Computed values

Q: What does mBEEF give for RuRh2Pd (P4/mmm)?
A: The unit cell volume (4 atoms) is 54.79 Å³.

Q: What does PBEsol give for BaSr2Sc2S6 (I4mm)?
A: The unit cell volume is 559.3 Å³ and the number of formula units Z is 2.

Task: estimate the r²SCAN result for Re5Os8Cu (P-6m2).
Answer: unit cell volume 198.0 Å³ and number of atoms in the cell 14

Task: estimate the HSE06 result for InAlO3 (P63/mmc).
Answer: unit cell volume 108.2 Å³, number of formula units Z 2 and volume per atom 10.82 Å³